Crystal, Space group, Functional, αV/3 at 300 K (r2SCAN) [10⁻⁶/K], Average linear thermal expansion coefficient from 300 to 1000 K calculated with r2SCAN [10⁻⁶/K], r2SCAN-calculated mean Grüneisen constant at 300 K, Thermal pressure coefficient αK_T at 300 K calculated with r²SCAN [MPa/K]
BaRh₅P₂, "Immm, No. 71", "r2SCAN, quasi-harmonic to first order", 10.8, 11.3, 1.93, 4.56